DFT results

Compound, Method, Remark, Result
amorphous Al0.9B0.1O1.5/gallium nitride heterojunction, r²SCAN with hybrid band edges, a learned potential made the glass; this method failed a lab check: barrier for electrons, CBO (insulator − the semiconductor) 2.65 eV
zirconium diboride in contact with 3C-SiC (001), r²SCAN with HSE06 band edges, this method failed its lab check, n-type barrier height 0.52 eV; p-type barrier height 1.70 eV
Cmce Ga(001) on I4/mmm BaO2(001), r²SCAN+rVV10 with HSE06 band edges, this method failed a lab check: a barrier's change between two metals on one substrate, n-type barrier height 2.76 eV; p-type barrier height 1.09 eV
P6/mmm LaGa2 (0001) contact on R-3c gallium oxide (0001), r²SCAN+rVV10 with HSE06 band edges, this method failed a lab check: a barrier's change between two metals on one substrate, n-type barrier height -0.03 eV; p-type barrier height 4.67 eV
P4/mmm TiAl(110) on Fm-3m RbCl(100), r²SCAN+rVV10 with HSE06 band edges, this method failed a lab check: a barrier's change between two metals on one substrate, n-type barrier height 1.37 eV; p-type barrier height 4.92 eV
P4/mmm titanium aluminide (110) contact on F-43m zinc sulfide (110), r²SCAN+rVV10 with HSE06 band edges, this method failed a lab check: a barrier's change between two metals on one substrate, n-type barrier height 1.14 eV; p-type barrier height 2.26 eV
Hf3Si2 on InAlAs2(110), r²SCAN with HSE06 band edges, this method failed a lab check: a barrier's change between two contacts on one III–V crystal; this method failed a lab check: a barrier's change between two nitrides or other such compounds on Si or Ge, n-type barrier height 0.781 eV; p-type barrier height 0.579 eV
AgMg (110) in contact with diamond-structured carbon (111), r²SCAN+rVV10 with HSE06 band edges, -, n-type barrier height 3.83 eV
titanium nitride in contact with zinc sulfide (110), r²SCAN with HSE06 band edges, this method failed a lab check: a barrier's change between two contacts on one III–V crystal; this method failed a lab check: a barrier's change between two nitrides or other such compounds on Si or Ge, n-type barrier height 1.24 eV; p-type barrier height 2.11 eV
VSi2 on CdZnTe2(110), r²SCAN with HSE06 band edges, this method failed a lab check: a barrier's change between two contacts on one III–V crystal; this method failed a lab check: a barrier's change between two nitrides or other such compounds on Si or Ge, n-type barrier height 0.47 eV; p-type barrier height 1.01 eV
ZrZn2 in contact with 3C-SiC (110), r²SCAN with HSE06 band edges, this method failed its lab check, n-type barrier height 0.58 eV; p-type barrier height 1.64 eV
yttrium monotelluride in contact with β-Ga2O3 (100), r²SCAN with HSE06 band edges, this method failed its lab check, n-type barrier height -0.01 eV; p-type barrier height 4.19 eV